- EuPtIn in Pnma: PBE+U (remark: other calculations of this phase find no net moment) net magnetic moment 7.11 μB/formula unit